Formula & Symmetry & System & Functional & Result \\
\hline
CuKO$_{2}$ & Cmcm, No. 63 & at 300 K & DFT-r2SCAN & median speed of the phonons responsible for heat conduction along the easiest heat-flow direction 3.9 km/s; median heat-carrier lifetime in the most thermally conductive direction 1.5 ps \\
α-Cu$_{2}$P$_{2}$O$_{7}$ & - & at 300 K & DFT-r2SCAN & median speed of the phonons responsible for heat conduction along the easiest heat-flow direction 2.1 km/s \\
GaCa$_{3}$As$_{3}$ & Pnma, No. 62 & at 300 K & DFT-r2SCAN & median speed of heat-carrying phonons along the lowest-κ direction 2.0 km/s; median phonon lifetime (heat-carrying modes, minimum-κ direction) 8.7 ps \\
HfTe3 & P21/m & at 300 K & r2SCAN+rVV10 & median speed of heat-carrying phonons along the lowest-κ direction 0.99 km/s; median phonon lifetime (heat-carrying modes, minimum-κ direction) 74 ps \\
SnMgK$_{2}$Te$_{4}$ & I-42m, No. 121 & at 300 K & r2SCAN+rVV10 & median speed of heat-carrying phonons along the lowest-κ direction 1.1 km/s; median phonon lifetime (heat-carrying modes, minimum-κ direction) 16 ps \\
Cr2SeS3 & P3m1 & at 300 K & r2SCAN+rVV10 & median speed of heat-carrying phonons along the lowest-κ direction 1.7 km/s; median phonon lifetime (heat-carrying modes, minimum-κ direction) 60 ps \\
AlScBa$_{2}$S$_{5}$ & Cmc2$_{1}$, No. 36 & at 600 K & r2SCAN+rVV10 & median speed of the phonons responsible for heat conduction along the easiest heat-flow direction 1.6 km/s; median heat-carrier lifetime in the most thermally conductive direction 3.8 ps \\
CaMn3Cl8 & R-3m & at 300 K & r2SCAN+U+rVV10 & median speed of the phonons responsible for heat conduction along the easiest heat-flow direction 2.0 km/s; median heat-carrier lifetime in the most thermally conductive direction 5.5 ps \\
LiAsO3 & C2/c & at 300 K & DFT-r2SCAN & v$_{median}$ of heat-carrying phonons 2.9 km/s \\
CsCr(CO3)2 & R-3 & at 300 K & r2SCAN+U & median speed of heat-carrying phonons along the lowest-κ direction 2.1 km/s; median phonon lifetime (heat-carrying modes, minimum-κ direction) 16 ps \\
InSbS4 & P2/m & at 300 K & r2SCAN+rVV10 & median speed of heat-carrying phonons along the lowest-κ direction 1.5 km/s; median phonon lifetime (heat-carrying modes, minimum-κ direction) 64 ps \\
CrAgOF$_{4}$ & P-1, No. 2 & at 300 K & r2SCAN+U & median speed of the phonons responsible for heat conduction along the easiest heat-flow direction 2.5 km/s; median heat-carrier lifetime in the most thermally conductive direction 2.2 ps \\